DFT results

Crystal	Space group	System	Method	Remark	γ_surf [J/m^2]
rhombohedral barium fluorosilicate	R-3m	(10-10) face	r²SCAN	-	0.40
hexagonal Ir2Sn2Sb	P6_3/mmc	(10-10) face	r²SCAN	-	1.01
monoclinic Mg4Hf7N12	C2	(26-1) face	r²SCAN	-	1.35
Nb4ZnSi	P4/mcc	(332) surface	r²SCAN	-	2.45
rock-salt YSe	Fm-3m	(100) surface	r²SCAN	-	0.47
monoclinic KMo2O2Cl7	C2/c	(010) face, KCl3-terminated, with 2 Cl and O2Cl2 beneath	r²SCAN+U+rVV10	-	0.14
La2Ni12P7	P-6	(12-31) surface, no spin	r²SCAN	-	1.17
cubic Zr3TaC4	Pm-3m	(110) face, terminated by a half layer of Zr2C2, with ZrTaC2 beneath	r²SCAN	-	2.40
trigonal KNaTi2Te4	P-3m1	(01-11) face	r²SCAN	may be polar	0.29
Ag2InTe3	Cc	(021) surface	r²SCAN+rVV10	perhaps lowered by a distortion	0.38
hexagonal SmZnSn	P6_3/mmc	(10-10) face, terminated by 0.5 Sm (out of 2 Sm), with Zn (out of ZnSn), Sn (out of ZnSn), 1.5 Sm (out of 2 Sm) and ZnSn beneath	r²SCAN	-	1.36
monoclinic vanadium tetraphosphide	C2/c	(010) face, terminated by 2 P, with 2 P and V beneath	r²SCAN	-	1.32
rhombohedral Ca7GeTa12O38	R3	(12-32) face	r²SCAN	-	0.85
palmierite-type Ba3Nb2O8	R-3m	(0001) face, Ba-terminated, with 3 O beneath	r²SCAN	-	0.70
trigonal ScHf3C2S2	P3m1	(11-20) face, 5.0 Å slab	GGA-PBEsol	-	2.52
Nb3Al2C	P4132	(221) surface	r²SCAN	-	2.43
tetragonal FeCoAl2	I4/mmm	(101) face, terminated by a half layer of Fe, with Al beneath	r²SCAN	-	2.33
monoclinic Zr2NiSi2	C2/m	(010) face, 5.8 Å slab	HSE06	doubtful: it includes the strain energy of another functional's geometry	2.52
ScPtAl5	P4/mmm	(100) surface	r²SCAN	-	1.41
rhombohedral Ti3AgTe6	R-3	(11-20) face, 9.8 Å slab	N12	doubtful: it includes the strain energy of another functional's geometry	0.36
monoclinic AgCd2GaSe4	Cm	(010) face, 8.4 Å slab	GGA-PBEsol	-	0.25
orthorhombic TiAsTe	Immm	(013) face, Te-terminated, with Ti, As and Te beneath	r²SCAN	-	0.75
cubic In4GeS4	Pa-3	(100) face, In-terminated, with In and 2 S beneath	r²SCAN	-	0.60
monoclinic neodymium niobate	C2/c	(11-1) face, O-terminated, with Nd beneath	r²SCAN	-	1.21